Compound  System  Method  Total magnetic moment in charge state 0 [μB]
wurtzite GaN  (Be_Ga + O_N) complex  HSE06  0